Simulation summary

Pb4SnSe3Te2 in R3m by PET-OMat-S (machine-learned potential) -> unit cell volume (hexagonal axes) 949.6 Å³, number of atoms in the cell 30, volume per atom 31.65 Å³
monoclinic Ir3WO8 in P2/m by PBE -> conventional cell volume 134.0 Å³, number of formula units Z 1, volume per atom 11.17 Å³
HgZnSe2 in Pmc21 by LDA -> unit-cell volume (8 atoms) 196.1 Å³
trigonal Rb2CsSb2Cl9 in P-3m1 by r²SCAN+rVV10 -> conventional cell volume (14 atoms) 436.1 Å³